Simulation summary

Q: What does r2SCAN+rVV10 give for a film of monoclinic Nb2O5(100) on wurtzite-derived Zn2PN3(100)?
A: The W_sep is 1.83 J m⁻², the shortest distance across the interface is 2.01 Å and the interfacial dipole shift is 1.16 eV.

Q: What does r2SCAN+rVV10 give for a film of fcc Pb(100) on cubic V3Ge(100)?
A: The W_sep is 2.24 J m⁻², the shortest distance across the interface is 2.78 Å and the ΔΦ (Pb relative to V3Ge) is 0.06 eV.